AgNiScF6 [P-31c] / r²SCAN+U / heat of formation -2.88 eV per atom
Cs5P5Se12 [P-4] / HSE06 / heat of formation -0.70 eV per atom
Ti2Fe2Zn [Immm] / r²SCAN / heat of formation 0.00 eV per atom
MgGe2Te2 [P-3m1] / r²SCAN+rVV10 / heat of formation -0.37 eV per atom
Na2BO2(OH) [Pnma] / r²SCAN / heat of formation -2.03 eV per atom
MoMnRuZn [F-43m] / TM (remark: doubtful: it includes the strain energy of another functional's geometry) / heat of formation 0.04 eV per atom
TiTaNb [P3m1] / RPA@r²SCAN (remark: doubtful: it includes the strain energy of another functional's geometry) / heat of formation 0.05 eV per atom
Li2CaSiO4 [I-42m] / r²SCAN+rVV10 / heat of formation -2.95 eV per atom
Na2InH5 [P4/mmm] / PET-OMAD-S (machine-learned potential) / heat of formation 0.08 eV per atom
TiCoSi [P-62m] / r²SCAN / heat of formation -0.74 eV per atom
Sm2B4O9 [P-1] / r²SCAN / heat of formation -3.09 eV per atom
NiGa12O19 [C2/m] / r²SCAN / heat of formation -2.00 eV per atom